Computed values

compound & symmetry & functional & isochoric heat capacity (50 K) [J/(mol K)] & isochoric heat capacity (100 K) [J/(mol K)] & isochoric heat capacity (200 K) [J/(mol K)] & isochoric heat capacity (298 K) [J/(mol K)] & isochoric heat capacity (600 K) [J/(mol K)] & isochoric heat capacity (1000 K) [J/(mol K)] \\
\hline
tetragonal TlGaSe$_{2}$ (thallium gallium diselenide) & I4/mcm & r²SCAN+rVV10 & 49.2 & 75.6 & 91.6 & 96.0 & 98.8 & 99.6 \\
rhombohedral In$_{4}$SnSe$_{8}$ & R3m & r²SCAN+rVV10 & 130 & 239 & 298 & 312 & 321 & 324 \\
tetragonal rubidium hexabromotellurate (Rb2TeBr6) & - & r²SCAN+rVV10 & 144.0 & 192.6 & 215.1 & 220.5 & 223.2 & 224.1 \\
orthorhombic CsSm$_{2}$CuSe$_{4}$ & Cmcm & r²SCAN+rVV10 & 91.2 & 155.2 & 186.4 & 193.6 & 197.6 & 199.2 \\